First-principles data

KPdSb2 (R3m) / r2SCAN+rVV10 / unsigned quadrupole coupling constant (QCC) of Pd 20.5 MHz / Pd NQR frequency ν_NQR (highest line) 6.16 MHz
TiCoGe (P-62m) / r2SCAN / unsigned quadrupole coupling constant (QCC) of Ge 27.5 MHz / Ge NQR frequency ν_NQR (highest line) 4.43 MHz
TcOF4 (P63/m) / r2SCAN+rVV10 / unsigned quadrupole coupling constant (QCC) of O 1.33 MHz / O NQR frequency ν_NQR (highest line) 0.383 MHz
PbFCl-type barium fluoroiodide / r2SCAN+rVV10 / unsigned quadrupole coupling constant (QCC) of I 9.97 MHz / I NQR frequency ν_NQR (highest line) 2.99 MHz / electric field gradient V_zz at F -0.96 ×10²¹ V/m² / F-site field-gradient asymmetry parameter 0.00
Ca₂LaCu₂GaO₇ (Ima2) / r2SCAN+U / unsigned quadrupole coupling constant (QCC) of La 65.9 MHz / La NQR frequency ν_NQR (highest line) 14.1 MHz / electric field gradient V_zz at Cu -13.5 ×10²¹ V/m² / Cu-site field-gradient asymmetry parameter 0.05 / unsigned quadrupole coupling constant (QCC) of Cu 72.0 MHz / Cu NQR frequency ν_NQR (highest line) 36.0 MHz
ZrNb2C3 (Immm) / r2SCAN / unsigned quadrupole coupling constant (QCC) of Nb 9.43 MHz / Nb NQR frequency ν_NQR (highest line) 1.48 MHz
CsNa2Cd2Cl7 (I4/mmm) / r2SCAN+rVV10 / unsigned quadrupole coupling constant (QCC) of Na 0.464 MHz / Na NQR frequency ν_NQR (highest line) 0.232 MHz / electric field gradient V_zz at Cd -4.22 ×10²¹ V/m² / Cd-site field-gradient asymmetry parameter 0.00
ScMg₂Co₉ (R-3m) / r2SCAN / unsigned quadrupole coupling constant (QCC) of Mg 0.839 MHz / Mg NQR frequency ν_NQR (highest line) 0.252 MHz
MgZnNi₄O₈ (C2/m) / r2SCAN+U / unsigned quadrupole coupling constant (QCC) of Zn 9.15 MHz / Zn NQR frequency ν_NQR (highest line) 2.51 MHz
Sr₂Pd₄InAs₃ (P-4m2) / r2SCAN / unsigned quadrupole coupling constant (QCC) of In 198 MHz / In NQR frequency ν_NQR (highest line) 32.9 MHz
RbHS₃ (P2₁) / r2SCAN+rVV10 / unsigned quadrupole coupling constant (QCC) of H 0.074 MHz / H NQR frequency ν_NQR (highest line) 0.059 MHz
Sr₂Pd₃InGa₄ (P-4m2) / r2SCAN / unsigned quadrupole coupling constant (QCC) of In 96.9 MHz / In NQR frequency ν_NQR (highest line) 16.2 MHz